monoclinic Fe$_2$ZrS$_7$ (space group #6) / r2SCAN+rVV10 / formation energy -0.74 eV per atom
hexagonal Ni$_6$CuZn (space group #187) / r²SCAN / formation energy -0.01 eV per atom
LiNpRh2 (space group P4/mmm) / r²SCAN / formation energy -0.53 eV per atom
rhombohedral barium gold nitride (Ba2AuN) (space group R-3m) / MS-B86bl / formation energy -0.49 eV per atom